AgLaO [P4/nmm] by r2SCAN => unit cell dimension a 4.037 Å, c-axis length 7.846 Å, mass density 6.825 g cm⁻³, mean nearest-neighbour (NN) spacing 2.585 Å
AgCl(110) on a SiGe(110) substrate by r²SCAN+rVV10 => ideal work of separation 1.51 J/m2, d_min (film–substrate) 2.16 Å, interfacial dipole energy 0.200 eV
BiCdCsBr6 [P312] by SOGGA => lowest q = 0 optical phonon frequency ν_opt (minus sign if imaginary) 21.76 cm^-1, average high-frequency dielectric constant 3.496, orientationally averaged refractive index in the long-wavelength limit 1.870, double refraction (n_e − n_o) -0.214
CoFeLaGe2 [I-4m2] by r²SCAN + SOC => Co orbital moment for magnetization along [1 −1 0] 0.091 μB
As2Se3 (arsenic triselenide) [P-1] by HSE06 => high-frequency dielectric constant 7.19, refraction index 2.68, birefringence 0.365, below-bandgap Fresnel reflectance 0.208, α_el 22.3 Å³ per formula unit; vs measured: As2Se3 (amorphous): refractive index 2.784 (at 8000 nm); As2Se3 (phase not stated): electronic permittivity 8.8 (along c, 300 K)
anti-K2NiF4-type K4OBr2(001) surface, terminated by K over Br by r²SCAN+rVV10 => direction-averaged surface stress (tensile positive) 0.1 N/m
Al4Au2La3 [C2/m] by r2SCAN => interband ε_2 at 0.5 eV 67, interband ε_2 at 0.75 eV 43, interband ε_2 at 1 eV 33, interband ε_2 at 1.25 eV 26, interband ε_2 at 1.5 eV 23, interband ε_2 at 2 eV 18
Ta2SiP [P4mm] by PET-OMat-S (machine-learned potential) (remark: without LO-TO splitting) => ω_max(Γ) 334 cm^-1
Zn3Ag3Mg2 [Pmmm] by r2SCAN => orbital-resolved DOS at E_F for Ag 4d (eV⁻¹ per Ag atom) 0.029, orbital-resolved DOS at E_F for Zn 3d (eV⁻¹ per Zn atom) 0.004
Zr3GeC2 [P6_3/mmc] by r2SCAN => nearest-neighbour Zr–C distance 2.28 Å, nearest-neighbour Zr–Ge distance 2.89 Å
FeS2O8 [C2/m] by r²SCAN+U+rVV10 => net magnetization 0.55 Bohr magnetons per atom
CrMo5Si2 [P-4m2] by r2SCAN => resistivity × MFP, worst axis 10.6 ×10⁻¹⁶ Ω m², spin polarisation of the current 1 %
ZnGeSb [P-3m1] by HSE12s+SOC => V/N 27.5 A^3/atom
Ca2B6O11 [P21/c], B vacancy, site 4e at 0.2 0.24 0.31 by r²SCAN with HSE06 band edges (remark: further charges may be stable) => unpaired electron number in the q = -3 state 0.00
ScCoCa3O6 [R-3c] by r²SCAN+U => Bader partial charge averaged over Ca sites 1.57 e, Bader partial charge averaged over Co sites 1.40 e, Bader partial charge averaged over Sc sites 1.99 e, Bader partial charge averaged over O sites -1.35 e
Zn5AuCa6 [Cmmm] by r2SCAN => optical dielectric constant (real part, 633 nm) -4.7, imaginary permittivity ε″ at 633 nm 4.8
AlInAg2O4 [P-3m1] by r2SCAN => shear modulus 39 GPa, elastic modulus (E) 107 GPa
TaSm3O7 [C222_1] by r2SCAN => electron DOS mass m_de 1.7 m_0, effective density of states in the conduction band at 300 K 5.7e+19 cm⁻³, spacing of the two lowest CBs 0.06 eV, hole effective mass m_h* 2.0 m_0, hole density-of-states effective mass 2.4 m_0, effective valence band density of states (300 K) 9.4e+19 cm⁻³
In3TlCs2I6 [C2/m] by r²SCAN+rVV10 => energy above the hull (EAH) 52 meV atom⁻¹, E_coh 2.64 eV per atom, mass density 4.93 g cm⁻³, energy of formation including the spin-orbit interaction -0.904 eV per atom
Cu7Ni2 [P-62m], Cu(Ni)^0, 27-atom cell by PBEsol+DMFT => maximum long-time d-shell magnetic moment in the paramagnetic phase 0.215 μB, largest equal-time local magnetic moment of any d shell 0.978 μB
Al7Mg2La3 [R-3m] by r2SCAN => interband ε_2 at 0.5 eV 76, interband ε_2 at 0.75 eV 64, interband ε_2 at 1 eV 56, interband ε_2 at 1.25 eV 44, interband ε_2 at 1.5 eV 30, interband ε_2 at 2 eV 31
monoclinic zirconia [P2_1/c], F(O)-H(i) complex by HSE06 => binding energy (Fermi level at the host's own trapped hole's level, energy cost of separating the pair) -0.11 eV, binding energy (E_F = E_v + E_g/2, energy cost of separating the pair) -0.11 eV, binding energy (n-type limit, E_F = E_c, energy cost of separating the pair) 0.21 eV, binding energy (neutral defects, energy cost of separating the pair) 2.43 eV
WIrO4 [I4_1md] by vdW-DF-C09 (remark: doubtful: it includes the strain energy of another functional's geometry) => formation energy -1.57 eV per atom
MgS(100) on a ZnSe(110) substrate, fit 2 by r²SCAN+rVV10 => ideal work of separation 0.268 J/m2, d_min (film–substrate) 2.43 Å, interfacial dipole energy -0.593 eV